Simulation summary

Crystal, Symmetry, Case, Theory, Remark, Result
C15H9BrCl2O, P-1, -, r2SCAN+rVV10, -, B/G 2.66; P-wave velocity V_P 3.30 km s⁻¹; speed of sound (transverse waves) 1.65 km s⁻¹; Debye velocity 1.85 km s⁻¹; Debye temperature T_D 246 K; glass limit of κ_lat 0.73 W/m·K
Ca3LiSi2N5, C2/c, -, r2SCAN, -, B/G 1.67; P-wave velocity V_P 8.15 km s⁻¹; speed of sound (transverse waves) 4.70 km s⁻¹; Debye velocity 5.22 km s⁻¹; Debye temperature T_D 673 K; glass limit of κ_lat 1.8 W/m·K
"Si-Y-O-N glass (cation ratio Si:Y = 71:29, N/(N+O) = 0.39)", -, -, r2SCAN+rVV10, a learned potential made the glass; this method failed its lab check; its conductivities tend to be low, AF thermal conductivity at 600 K 1.01 W/m·K
lanthanum scandium aluminum sulfide (La2ScAlS6), P21/c, -, r2SCAN, -, elastic constant C46 3.4 GPa
copper beryllium gallium selenide (CuBe2GaSe4), I-4, -, r2SCAN, -, average volume per atom 19.3 Å³ per atom
titanium nitride fluoride, P21/c, without spin polarization, r2SCAN, -, density 3.65 g/cm^3; atomization energy per atom 5.91 eV per atom
molybdenum diphosphide, Cmc21, "Sb on the Mo site, 1/12 substitution", r2SCAN, -, unit-cell parameter a 3.212 Å; lattice parameter b 11.29 Å; lattice parameter c 5.042 Å; average distance from the impurity site to the 7 nearest atoms 2.702 Å; change in cell volume per atom 3.210 %
ordered Sc0.2In0.6Al0.2N, R3m, +2% [1-100] uniaxial strain, PBEsol, -, min. optical phonon freq. at Γ (imag. as negative) 52.98 cm⁻¹